First-principles data

Task: estimate the DFT-HSE06 result for N2ThZn (Pnma).
Answer: conventional cell volume 218.7 Å³, number of atoms in the cell 16 and volume per atom 13.67 Å³

Task: estimate the DFT-r2SCAN result for GaO4SiTl (P63).
Answer: cell volume (Z = 2) 215.7 Å³

Task: estimate the DFT (LDA) result for Ga4S7Sn (Pc).
Answer: unit cell volume (Z = 2) 523.4 Å³

Task: estimate the DFT-PBEsol result for CrCl3 (Pm-3m).
Answer: conventional cell volume (Z = 1) 75.24 Å³